Q: What does r2SCAN give for GdPdIn (space group P-62m)?
A: The abs(ΔV) per H atom added is 1.9 Å³.